| Compound | Space group | Case | Method | Result |
|---|---|---|---|---|
| ScZr₂N₃ | Immm, No. 71 | - | r2SCAN with the coupling to phonons | Sommerfeld coefficient γ in r2SCAN, with any correction for spin-orbit coupling 5.38 mJ/(mol K²) |
| MgTi3N4 | Pm-3m | spin-orbit: if heavy | r2SCAN with the coupling to phonons | Sommerfeld coefficient γ in r2SCAN, with any correction for spin-orbit coupling 6.94 mJ/(mol K²) |
| TiNbC₂ | R3̄m, No. 166 | spin-orbit: if heavy | r2SCAN with the coupling to phonons | Sommerfeld coefficient γ in r2SCAN, with any correction for spin-orbit coupling 4.49 mJ/(mol K²) |
| ScCu₂ | Imma, No. 74 | - | r2SCAN with the coupling to phonons | Sommerfeld coefficient γ in r2SCAN, with any correction for spin-orbit coupling 7.85 mJ/(mol K²) |
| V₃CoBe₃B₂ | P6̄2m, No. 189 | spin-orbit: if heavy | r2SCAN with the coupling to phonons | Sommerfeld coefficient γ in r2SCAN, with any correction for spin-orbit coupling 18.71 mJ/(mol K²) |
| Pd₇AuAs₂ | I4/mmm, No. 139 | - | Eliashberg theory (on r2SCAN's linear response, with PBEsol's spin-orbit correction) | Sommerfeld coefficient γ in r2SCAN, with any correction for spin-orbit coupling 18.10 mJ/(mol K²); superconducting temperature by anisotropic Eliashberg theory in r2SCAN, with any correction for spin-orbit coupling 0.4 K; electron-phonon coupling λ in r2SCAN, with any correction for spin-orbit coupling 0.41; superconducting temperature by isotropic Eliashberg theory in r2SCAN, with any correction for spin-orbit coupling 0.2 K; London penetration depth without defects in r2SCAN, with any correction for spin-orbit coupling 52 nm; coherence length without defects in r2SCAN, with any correction for spin-orbit coupling 2399 nm |
| Zr₃TiN₄ | R3̄m, No. 166 | - | r2SCAN with the coupling to phonons | Sommerfeld coefficient γ in r2SCAN, with any correction for spin-orbit coupling 11.92 mJ/(mol K²) |
| Sc3Mg2Zr | P4/mmm | - | r2SCAN with the coupling to phonons | Sommerfeld coefficient γ in r2SCAN, with any correction for spin-orbit coupling 15.91 mJ/(mol K²) |